r2SCAN meta-GGA predicts that Cu3BSe4 (I-42m) has a luminous transmittance of a 10 nm thick film of 89 %, a width of the energy range where the principal components of Re ε differ in sign of 0.00 eV and an average interband ε₂ between 800 and 2500 nm of 20.

r2SCAN meta-GGA predicts that SrCaMoO5 (P21/c) has a computed energy band gap of 3.0 eV.